Calculated properties

Task: estimate the r2SCAN with spin–orbit coupling result for C3H12BN (space group R3m).
Answer: spin splitting ΔEVB 0.00 meV and CB spin splitting 0.00 meV

Q: What does r2SCAN with spin–orbit coupling give for ZnH2Cl2 (space group P42/mmc)?
A: The spin splitting ΔEVB is 0.00 meV, the k-linear spin-splitting coefficient of the valence band is 0.00 eV Å, the CB spin splitting is 0.00 meV and the spin-splitting coefficient α for conduction electrons is 0.00 eV Å.

Task: estimate the r2SCAN with spin–orbit coupling result for KH5 (space group Imm2).
Answer: spin splitting ΔEVB 0.00 meV and CB spin splitting 0.00 meV

Task: estimate the r2SCAN with spin–orbit coupling result for K2Na4Be2O5 (space group P42/mnm).
Answer: spin splitting ΔEVB 0.00 meV, k-linear spin-splitting coefficient of the valence band 0.00 eV Å, CB spin splitting 0.00 meV and spin-splitting coefficient α for conduction electrons 0.00 eV Å

Task: estimate the r2SCAN with spin–orbit coupling result for KCrO3F (space group P1).
Answer: spin splitting ΔEVB 4 meV and CB spin splitting 0.00 meV

Q: What does r2SCAN with spin–orbit coupling give for CaHfSiO5 (space group C2/c)?
A: The spin splitting ΔEVB is 0.00 meV, the k-linear spin-splitting coefficient of the valence band is 0.00 eV Å, the CB spin splitting is 0.00 meV and the spin-splitting coefficient α for conduction electrons is 0.00 eV Å.

Q: What does r2SCAN with spin–orbit coupling give for Sr3SiO (space group Imma)?
A: The spin splitting ΔEVB is 0.00 meV, the k-linear spin-splitting coefficient of the valence band is 0.00 eV Å, the CB spin splitting is 0.00 meV and the spin-splitting coefficient α for conduction electrons is 0.00 eV Å.

Q: What does r2SCAN with spin–orbit coupling give for C4H16In2N2Sb2Se7 (space group C2/c)?
A: The spin splitting ΔEVB is 0.00 meV, the k-linear spin-splitting coefficient of the valence band is 0.00 eV Å, the CB spin splitting is 0.00 meV and the spin-splitting coefficient α for conduction electrons is 0.00 eV Å.

Task: estimate the r2SCAN with spin–orbit coupling result for C30H30HgN4 (space group P-1).
Answer: spin splitting ΔEVB 0.00 meV, k-linear spin-splitting coefficient of the valence band 0.00 eV Å, CB spin splitting 0.00 meV and spin-splitting coefficient α for conduction electrons 0.00 eV Å

Q: What does r2SCAN with spin–orbit coupling give for Ca2LaNbO6 (space group Pc)?
A: The spin splitting ΔEVB is 0.00 meV and the CB spin splitting is 0.00 meV.

Task: estimate the r2SCAN with spin–orbit coupling result for perovskite SrNbO2N.
Answer: spin splitting ΔEVB 0.00 meV, k-linear spin-splitting coefficient of the valence band 0.00 eV Å, CB spin splitting 0.00 meV and spin-splitting coefficient α for conduction electrons 0.00 eV Å

Q: What does r2SCAN with spin–orbit coupling give for FeGeSi30 (space group P1)?
A: The spin splitting ΔEVB is 0.00 meV and the CB spin splitting is 0.00 meV.